Simulation summary

| formula | symmetry | method | distance to the next valence band [eV] |
|---|---|---|---|
| Cs₄LaAc₃S₈ | R-3m | r²SCAN+rVV10 | 0.00 |
| C₂₂H₁₈Ag₄N₄O₈ | P-1 | r²SCAN+rVV10 | 0.01 |
| LiZrPdAl | F-43m | r2SCAN meta-GGA | 0.37 |
| Li₂TlLaBr₆ | R3 | r²SCAN+rVV10 | 0.57 |
| CsKSnO₃ | Cmcm | r2SCAN meta-GGA | 0.01 |